Computed values

1. CaNi₂H₆ (#191): r²SCAN position of the reflectivity dip 470 nm, R_min at the reflectivity dip 12 %
2. delafossite PtCoO₂, cadmium-for-cobalt substitution, substitution level 1/7: HSE (remark: doubtful: it includes the strain energy of another functional's geometry) energy of substitution 3.47 eV
3. chromium monogermanide (#198), +0.5% equibiaxial strain in (001): GGA-PBEsol (remark: without LO-TO splitting) maximum zone-center phonon frequency (no LO-TO splitting) 333 cm⁻¹
4. Sc₉Hf₂Zr (#71), -2.25% [010] uniaxial strain: GGA-PBEsol lowest optical phonon frequency at Γ (imaginary shown as negative) 77.90 cm⁻¹